Calculated properties

vdW-DF3-opt2 predicts that SrCd2Br6 (R-3) has a density of 4.72 g/cm³.
DFT (r2SCAN) predicts that hexagonal Ru3B2 (P63/mmc, No. 194) has a density of 9.94 g/cm³, a cohesive energy of 6.31 eV/atom and a states at Fermi level of 0.77 per eV per atom.
DFT (r2SCAN) predicts that orthorhombic LiSi2P3 (Imm2, No. 44) has a density of 2.28 g/cm³, an energy above competing phases of 3 meV/atom and a cohesive energy of 3.89 eV/atom.
r2SCAN+rVV10 predicts that PmTeCl (P4/nmm) has a density of 6.40 g/cm³ and an energy above competing phases of -19 meV/atom.
r2SCAN+D3 predicts that Ta3SBr7 (Cm) has a density of 6.83 g/cm³ and an energy above competing phases of -29 meV/atom.
r2SCAN+rVV10 gives monoclinic BiCsSe2 (C2/c, No. 15) a density of 5.12 g/cm³, an energy above competing phases of 81 meV/atom and a cohesive energy of 3.03 eV/atom.
DFT (PBEsol) gives tetragonal Fe8Cr4Sc (I4/mmm, No. 139) a density of 7.85 g/cm³ and a states at Fermi level of 1.25 per eV per atom.
DFT (r2SCAN) predicts that NiPd2Te2 (Ibam) has a density of 9.36 g/cm³, an energy above competing phases of 21 meV/atom, a cohesive energy of 3.78 eV/atom and a states at Fermi level of 0.50 per eV per atom.
r2SCAN+rVV10 predicts that hexagonal BiCl3 (P63, No. 173) has a density of 5.10 g/cm³, an energy above competing phases of 8 meV/atom and a cohesive energy of 2.80 eV/atom. When BiCl3 (phase not stated) is measured, the density is 4.75 g/cm³ (298 K) and the cohesive energy is 2.47 eV per atom (heats of formation).
DFT (r2SCAN) predicts that orthorhombic TaCsTe3 (Cmc21, No. 36) has a density of 6.20 g/cm³, a cohesive energy of 3.85 eV/atom and a states at Fermi level of 0.263 per eV per atom.
r2SCAN+rVV10 predicts that tolbachite (CuCl2) (C2/m) has a density of 3.50 g/cm³ and an energy above competing phases of -156 meV/atom. Experimentally, it has a density of 3.386 g/cm³.
r2SCAN+U predicts that PbBiFeTiO6 (Imm2) has a density of 7.65 g/cm³ and an energy above competing phases of 19 meV/atom.